Computed values

crystal, space group, method, "sizes of spin moments (with spin-orbit coupling, Ni) [μB]", "sizes of spin moments (with spin-orbit coupling, Pt) [μB]", net spin moment (with spin-orbit coupling) [μB per formula unit]
NiPt₂, Pnma, r²SCAN, 1.05, 0.28, 1.53